{"compound": "CuAuSe3S", "space_group": "P21/m", "method": "r2SCAN meta-GGA", "volume per atom [Å^3/atom]": 21.7}